We ran PBEsol on rhombohedral Zn5Cd2BeS8 (space group R3m, #160) and found that its direction-averaged n(0) is 2.474.